First-principles data

TaO₂ [I4₁/amd, No. 141]
functional: r²SCAN
root-mean-square Fermi velocity: 7.75 10⁵ m/s
plasma frequency along a: 6.30 eV
plasma frequency along b: 6.30 eV
plasma frequency along c: 2.31 eV

SrCoGa4 [Pmma]
functional: r²SCAN
root-mean-square Fermi velocity: 5.32 10⁵ m/s
plasma frequency along a: 3.74 eV
plasma frequency along b: 4.13 eV
plasma frequency along c: 3.16 eV

Pt₅Si₃ [Pbam, No. 55]
functional: r²SCAN
root-mean-square Fermi velocity: 5.52 10⁵ m/s
plasma frequency along a: 4.10 eV
plasma frequency along b: 3.19 eV
plasma frequency along c: 3.71 eV

Ba4SI3 [P2/c]
functional: r²SCAN
root-mean-square Fermi velocity: 4.13 10⁵ m/s
plasma frequency along a: 2.00 eV
plasma frequency along b: 2.23 eV
plasma frequency along c: 2.64 eV